First-principles data

PET-OMat-S (machine-learned potential) predicts that CuAlSTe (Cc, #9) has a unit cell volume of 365.9 Å³ and a number of atoms in the cell of 16.
vdW-DF-cx gives AgBr3 (R-3m, #166) (remark: doubtful: it relaxed to a cell whose proportions differ from the given one's by over 8%) a unit cell volume (hexagonal axes) of 354.6 Å³ and a number of formula units Z of 3.